First-principles data

Task: estimate the r2SCAN shifted to the HSE06 gap result for Sr₂RhSbO₆ in No. 14.
Answer: calculated offset of the absorption onset above the band gap 0.25 eV, direct-transition absorption onset at α = 10 × 10⁴ cm⁻¹ 2.62 eV, direct optical absorption coefficient α at λ = 589 nm 0.34 per μm and ideal solar conversion efficiency of a 0.5 micron thick PV cell without phonon-assisted absorption 15.9 %

Task: estimate the r²SCAN result for HfNbNi14 in P4/mmm.
Answer: Ni–Ni nearest-neighbor distance 2.45 Å, shortest Hf–Ni bond length 2.54 Å and shortest Nb–Ni bond length 2.54 Å

Q: What does r2SCAN+rVV10 give for C13H11ClO3 in P21?
A: The energy above hull (E_hull) is 268 meV atom⁻¹, the cohesive energy is 5.03 eV/atom and the density is 1.55 g/cm³.

Task: estimate the r2SCAN with HSE06 band edges result for H in an interstitial position in Zn₃BeSe₄ in No. 215 (in the growth that favours it most).
Answer: formation energy (EF = Eg/2) 2.35 eV

Q: What does HSE06 give for a defect pair of a C substitutional on As and a C substitutional on As in CuAu-type In₀.₅Ga₀.₅As (an ordered alloy)?
A: The pair binding energy (positive = bound) for Fermi level at the valence band maximum is 1.49 eV, the pair binding energy (positive = bound) for Fermi level in the middle of the gap is 0.24 eV and the pair binding energy (positive = bound) for Fermi level at the conduction band minimum is -0.32 eV.

Q: What does PET-OMat-S+D3(BJ) (machine-learned potential) give for RbBiSTe in No. 160?
A: The min. optical phonon freq. at Γ (imag. as negative) is 56.51 cm-1, the orientation-averaged phonon thermal conductivity at 300 K is 1.610 W m⁻¹ K⁻¹, the lattice thermal conductivity perpendicular to the c axis at 300 K is 1.766 W m⁻¹ K⁻¹, the κL,c(300 K) is 1.298 W m⁻¹ K⁻¹ and the mean κ_lat of the monoisotopic crystal at T = 300 K is 1.616 W m⁻¹ K⁻¹.

Task: estimate the r²SCAN result for V_As-mediated Te_As diffusion in zinc-blende aluminum arsenide in No. 216 (neutral).
Answer: 3D migration energy barrier Em 2.57 eV and energy at the top of the highest solute-atom jump 2.32 eV

Q: What does HSE06 give for a defect pair of a S substitutional on N and a Si substitutional on Al in 2H-aluminum nitride?
A: The net spin magnetic moment ms at defect charge +2 is 0 μB, the net spin magnetic moment ms at defect charge +1 is 1 μB and the net spin magnetic moment ms at defect charge 0 is 0 μB.

Q: What does r²SCAN give for KSc₂NbO₆ in No. 146?
A: The static dielectric constant ε0 is 17.2.

Q: What does r2SCAN + spin-orbit coupling give for Na₂Tl₂OBr₂ in No. 139?
A: The VB spin splitting is 0.00 meV, the linear spin-splitting coefficient for holes is 0.00 eV Å, the SOC-induced conduction-band spin splitting is 0.00 meV and the conduction band spin splitting parameter αc is 0.00 eV Å.

Task: estimate the PET-OMAD-S (machine-learned potential) result for GaAlBAs₃ in No. 8.
Answer: min. optical phonon freq. at Γ (imag. as negative) 82.71 cm-1

Q: What does r2SCAN + spin-orbit coupling give for InSiS3 in C2/m?
A: The VB spin splitting is 0.00 meV, the linear spin-splitting coefficient for holes is 0.00 eV Å, the SOC-induced conduction-band spin splitting is 0.00 meV and the conduction band spin splitting parameter αc is 0.00 eV Å.

Q: What does r²SCAN give for Sc₂Pd₃Cu₄ in No. 12?
A: The optical reflectivity R at 450 nm is 51 %, the optical reflectivity R at 550 nm is 48 %, the optical reflectivity R at 633 nm is 46 % and the optical reflectivity R at 650 nm is 46 %.

Q: What does r²SCAN give for IrCuZn2 in Pmmn?
A: The EFG Vzz (Cu) is -2.50 ×10²¹ V/m², the quadrupole asymmetry parameter for copper is 0.79, the magnitude of CQ(Cu) is 13.3 MHz, the highest NQR transition frequency for Cu is 7.32 MHz, the EFG Vzz (Zn) is 2.42 ×10²¹ V/m² and the quadrupole asymmetry parameter for zinc is 0.22.

Task: estimate the r2SCAN+U result for LaCrO₃ (lanthanum chromium oxide) in No. 167.
Answer: αa (300 K) 3.3 ppm/°C, axial thermal expansivity (1/b)(db/dT) at 300 K 3.3 ppm/°C and linear thermal expansion coefficient along the c axis at 300 K 16.4 ppm/°C
Measurements on LaCrO3 (R-3c) find a linear thermal expansion coefficient of 9.2 10⁻⁶/K (rhombohedral) and a linear thermal expansion coefficient of 9.5 10⁻⁶/K (rhombohedral, ceramic, above the 240-290 C phase transition).

Task: estimate the r2SCAN+rVV10 result for Sr₂Ag₂BiAs in No. 187.
Answer: EFG Vzz (Sr) 0.57 ×10²¹ V/m², quadrupole asymmetry parameter for strontium 0.00, magnitude of CQ(Sr) 4.23 MHz, highest NQR transition frequency for Sr 0.705 MHz, EFG Vzz (Bi) -17.4 ×10²¹ V/m² and quadrupole asymmetry parameter for bismuth 0.00

Task: estimate the r2SCAN+rVV10 result for non-crystalline GeAsSeS (atomic ratio Ge:As:Se:S = 23:7:39:31) (remark: a learned potential made the glass; its conductivities tend to be high).
Answer: Cahill minimum lattice thermal conductivity at 300 K 0.28 W m⁻¹ K⁻¹, Cahill–Pohl κ_min in the high-temperature limit 0.28 W m⁻¹ K⁻¹, longitudinal elastic wave speed 2.28 km s⁻¹ and transverse speed of sound 1.28 km s⁻¹

Task: estimate the r²SCAN result for Ti2RhIr in Cmcm.
Answer: interband contribution to ε2 at 3 eV 26 and interband contribution to ε2 at 5 eV 14

Task: estimate the r²SCAN result for ordered Hf₂.₅Zr₂.₅Sb₃ in No. 38.
Answer: magnetic moment 0.15 μB per atom

Task: estimate the PBEsol result for the (100) Nb₃AsP₂ surface in No. 43 (4.8 Å film).
Answer: average nearest-neighbor distance 2.505 Å, slab thickness d between the centres of the outermost atoms 4.292 Å and shortest interatomic distance 2.440 Å

Q: What does r²SCAN give for Pt2ZnAl2 in P-3m1?
A: The λ_dip (reflectance) is 610 nm and the dip reflectivity R_dip is 44 %.

Task: estimate the r²SCAN result for ScHf₂InC in No. 123.
Answer: partial DOS of Sc 3d states at EF per eV and Sc atom 0.54, partial DOS of Hf 5d states at EF per eV and Hf atom 0.72, partial DOS of In 5s states at EF per eV and In atom 0.002, partial DOS of In 5p states at EF per eV and In atom 0.018 and partial DOS of C 2p states at EF per eV and C atom 0.057

Q: What does r2SCAN+rVV10 shifted to the HSE06 gap give for ordered W₀.₇₅Mo₀.₂₅Se₀.₅S₁.₅ in No. 156?
A: The calculated offset of the absorption onset above the band gap is 0.90 eV, the direct optical absorption coefficient α at λ = 589 nm is 7.3 per μm and the ideal solar conversion efficiency of a 0.5 micron thick PV cell without phonon-assisted absorption is 11.9 %.

Task: estimate the r²SCAN result for CaRh₂O₆ in No. 162.
Answer: mean atomic volume 12.6 A^3/atom

Q: What does r2SCAN+U give for Ag₂NiRhF₈ in No. 10?
A: The average on-site IFC (Ag) is 108 N/m, the average on-site IFC (Ni) is 220 N/m, the average on-site IFC (Rh) is 585 N/m and the average on-site IFC (F) is 114 N/m.

Task: estimate the r²SCAN result for P on O's site in amorphous La2O3 (mean over sites) (remark: the same calculation in HSE06 failed its lab check; a learned potential made the glass).
Answer: transition level ε(+1/0) measured from the VBM 2.36 eV, transition level ε(0/-1) measured from the VBM 1.58 eV and transition level ε(+1/-1) measured from the VBM 1.97 eV

Task: estimate the r2SCAN+rVV10 result for the Mössbauer signal from 119Sn nuclei in CsCdSnCl₅ in No. 15.
Answer: tin isomer shift referenced to SnO₂ or CaSnO₃ 4.35 mm/s, Sn quadrupole splitting 0.78 mm/s, EFG Vzz (Sn) -9.37 ×10²¹ V/m² and quadrupole asymmetry parameter for tin 0.19

Task: estimate the r2SCAN+rVV10 shifted to the HSE06 gap result for Ba₂AgAlS₄ in No. 14.
Answer: RI at 589 nm (along b) 2.28, n(589 nm) nearly ⊥ ab 2.35 and principal refractive index at 589 nm (5° from a) 2.39

Task: estimate the r²SCAN result for Y₃Mn₂Ni₇ in No. 166 (remark: metallic, and in good metals electrons carry most of the heat).
Answer: B/G 2.23, longitudinal elastic wave velocity (vl) 5.24 km s⁻¹, transverse speed of sound 2.77 km s⁻¹, mean sound speed 3.10 km s⁻¹, Debye characteristic temperature 375 K and glass limit of κ_lat 0.99 W m⁻¹ K⁻¹

Q: What does r2SCAN with HSE06 band edges give for a Ce substitutional on Sn in MgSn₂O₃ in No. 62 (site 4c at 0.36 0.25 0.83)?
A: The zero-phonon line energy E_ZPL for capture of a hole by the defect with charge -1 is 1.34 eV, the Franck–Condon shift for hole capture at charge -1 is 0.14 eV, the PL band maximum ħω_max for radiative capture of a VBM hole in charge state -1 is 1.20 eV and the emission FWHM at 300 K for hole capture in charge state -1 is 0.20 eV.

Q: What does r2SCAN+rVV10 with HSE06 band edges give for F-43m BeSe(110) on I-43d Bi4Ge3O12(110)?
A: The VBO (BeSe − Bi₄Ge₃O₁₂) is 1.66 eV.

Q: What does r²SCAN give for TiV₂Pd₈ in No. 12?
A: The plasma frequency is 1.94 eV, the vF,rms is 1.69 ×10⁵ m/s, the interconnect figure of merit ρλ is 24.1 ×10⁻¹⁶ Ω m², the minimum plasma energy ħω_p is 1.80 eV, the maximum plasma energy ħω_p is 2.09 eV and the resistivity × MFP along the best axis is 20.9 ×10⁻¹⁶ Ω m².